Calculated properties

Q: What does r²SCAN+rVV10 give for the W(110)/LaScO3(001) interface?
A: The metal–substrate distance is 1.46 angstrom.